Simulation summary

Calculations on CaVO2H [P4/mmm, tetragonal] with hybrid DFT (HSE06) (remark: not the ground state; doubtful) yield a computed band gap of 0.0 eV.